{"compound": "Mo2RhAg", "space_group": "Pmmm", "method": "DFT (PBEsol)", "unit-cell volume [Å³]": 59.81, "number of atoms in the cell": 4}
{"compound": "Ba3ZnS4", "space_group": "I-43m", "method": "r2SCAN meta-GGA", "unit-cell volume (Z = 2) [Å³]": 426.7}